First-principles data

According to PET-OMAD-S (machine-learned potential), Ta2ZrNbSi2 (space group I4mm) has a cell volume V (12 atoms) of 204.9 Å³.
At the DFT-r2SCAN level, SnNi2As (space group Pmmn) shows a cell volume V (8 atoms) of 123.2 Å³.